Formula  Symmetry  Functional  Result
C₁₀H₁₂BrNO₄  P1̄, triclinic  r²SCAN+rVV10  average QTAIM charge of C 0.21 e; average QTAIM charge of H 0.08 e; average QTAIM charge of O -0.81 e; average QTAIM charge of N 0.37 e; average QTAIM charge of Br -0.15 e
CuNi2(PO4)2  P21/c  r²SCAN+U  average QTAIM charge of Cu 1.29 e; average QTAIM charge of Ni 1.41 e; average QTAIM charge of P 3.87 e; average QTAIM charge of O -1.48 e
Re₂Yb₅O₁₂  C2/m, monoclinic  r2SCAN  average QTAIM charge of Yb 2.10 e; average QTAIM charge of Re 2.41 e; average QTAIM charge of O -1.27 e
Sn₂Al₃AgSc₃  P6̄2m, hexagonal  r2SCAN  average QTAIM charge of Sc 1.47 e; average QTAIM charge of Ag -2.39 e; average QTAIM charge of Al 0.77 e; average QTAIM charge of Sn -2.15 e
ZnMgTe₂  P3m1, trigonal  r²SCAN+rVV10  average QTAIM charge of Mg 1.60 e; average QTAIM charge of Zn 0.63 e; average QTAIM charge of Te -1.12 e
SnZn₂Rh₅La₂  P4/mbm, tetragonal  r2SCAN  average QTAIM charge of La 1.47 e; average QTAIM charge of Rh -0.72 e; average QTAIM charge of Zn 0.13 e; average QTAIM charge of Sn 0.40 e
Cs₂S₅O₁₆  P2₁, monoclinic  r2SCAN  average QTAIM charge of Cs 0.95 e; average QTAIM charge of S 3.87 e; average QTAIM charge of O -1.33 e
CsKEu2Bi2  P4mm  r²SCAN+rVV10  average QTAIM charge of Cs 0.66 e; average QTAIM charge of K 0.77 e; average QTAIM charge of Eu 1.18 e; average QTAIM charge of Bi -1.89 e
BaP₃  P2₁/c, monoclinic  r²SCAN+rVV10  average QTAIM charge of Ba 1.41 e; average QTAIM charge of P -0.47 e
FeCoMg₃₀O₃₂  P4/mmm, tetragonal  r²SCAN+U  average QTAIM charge of Mg 1.74 e; average QTAIM charge of Co 1.32 e; average QTAIM charge of Fe 1.39 e; average QTAIM charge of O -1.72 e
rhombohedral NdOF  R-3m  r2SCAN  average QTAIM charge of Nd 2.27 e; average QTAIM charge of O -1.41 e; average QTAIM charge of F -0.85 e
Au₂BaO₂  I4₁/amd, tetragonal  r2SCAN  average QTAIM charge of Ba 1.57 e; average QTAIM charge of Au 0.31 e; average QTAIM charge of O -1.09 e
Rb4BeAs2  R-3m  r²SCAN+rVV10  average QTAIM charge of Rb 0.73 e; average QTAIM charge of Be 1.45 e; average QTAIM charge of As -2.18 e
Pd₂SeBr₂  I4₁/amd, tetragonal  r²SCAN+rVV10  average QTAIM charge of Pd 0.36 e; average QTAIM charge of Se -0.16 e; average QTAIM charge of Br -0.27 e
AgY₄SeS₂  P2/m, monoclinic  r2SCAN  average QTAIM charge of Ag -1.79 e; average QTAIM charge of Y 1.71 e; average QTAIM charge of Se -1.61 e; average QTAIM charge of S -1.71 e
C₈H₁₂N₂O₆  P2₁/c, monoclinic  r²SCAN+rVV10  average QTAIM charge of C 1.00 e; average QTAIM charge of H 0.16 e; average QTAIM charge of O -1.21 e; average QTAIM charge of N -1.31 e
PdFe₂RbCl₈  C2/m, monoclinic  r²SCAN+U+rVV10  average QTAIM charge of Rb 0.90 e; average QTAIM charge of Fe 1.58 e; average QTAIM charge of Pd 0.61 e; average QTAIM charge of Cl -0.58 e
Sr2CdUO6  P21/c  r2SCAN  average QTAIM charge of Sr 1.63 e; average QTAIM charge of Cd 1.32 e; average QTAIM charge of U 2.91 e; average QTAIM charge of O -1.25 e
Al₂Ge₂O₇  P2₁/c, monoclinic  r2SCAN  average QTAIM charge of Al 2.59 e; average QTAIM charge of Ge 2.56 e; average QTAIM charge of O -1.47 e
Ag₅KF₈  P1, triclinic  r2SCAN  average QTAIM charge of K 0.89 e; average QTAIM charge of Ag 0.96 e; average QTAIM charge of F -0.71 e
C₄H₁₂N₄O₆  C2/c, monoclinic  r²SCAN+rVV10  average QTAIM charge of C 0.29 e; average QTAIM charge of H 0.23 e; average QTAIM charge of O -0.58 e; average QTAIM charge of N -0.12 e
CrYLaN₄  P2₁/m, monoclinic  r2SCAN  average QTAIM charge of La 2.01 e; average QTAIM charge of Y 2.05 e; average QTAIM charge of Cr 1.73 e; average QTAIM charge of N -1.45 e
InN₂H₆F₃  C2/m, monoclinic  r²SCAN+rVV10  average QTAIM charge of In 2.07 e; average QTAIM charge of N -1.23 e; average QTAIM charge of H 0.46 e; average QTAIM charge of F -0.80 e
CuAg₅Se₄  Immm, orthorhombic  r2SCAN  average QTAIM charge of Ag 0.32 e; average QTAIM charge of Cu 0.56 e; average QTAIM charge of Se -0.54 e
MoScN₂  R3̄m, rhombohedral  r2SCAN  average QTAIM charge of Sc 1.83 e; average QTAIM charge of Mo 1.62 e; average QTAIM charge of N -1.73 e
PtRh₂Ru  R3̄m, rhombohedral  r2SCAN  average QTAIM charge of Ru 0.17 e; average QTAIM charge of Rh 0.01 e; average QTAIM charge of Pt -0.19 e
Na₃SbF₆  P2₁/c, monoclinic  r2SCAN  average QTAIM charge of Na 0.91 e; average QTAIM charge of Sb 2.24 e; average QTAIM charge of F -0.83 e
C₃₂H₂₂F₁₀N₂O₆  P1̄, triclinic  r²SCAN+rVV10  average QTAIM charge of C 0.42 e; average QTAIM charge of H 0.15 e; average QTAIM charge of O -1.23 e; average QTAIM charge of N -1.34 e; average QTAIM charge of F -0.67 e
InScS₂  R3̄m, rhombohedral  r2SCAN  average QTAIM charge of Sc 1.86 e; average QTAIM charge of In 0.70 e; average QTAIM charge of S -1.28 e
ZrMnAgS₄  Imma, orthorhombic  r2SCAN  average QTAIM charge of Ag 0.50 e; average QTAIM charge of Mn 1.35 e; average QTAIM charge of Zr 2.22 e; average QTAIM charge of S -1.02 e
Y₂MgCBi  P4/mmm, tetragonal  r2SCAN  average QTAIM charge of Y 1.61 e; average QTAIM charge of Mg 1.55 e; average QTAIM charge of C -2.67 e; average QTAIM charge of Bi -2.10 e
SrIrInSn  R3m  r2SCAN  average QTAIM charge of Sr 1.38 e; average QTAIM charge of Ir -1.48 e; average QTAIM charge of In 0.05 e; average QTAIM charge of Sn 0.05 e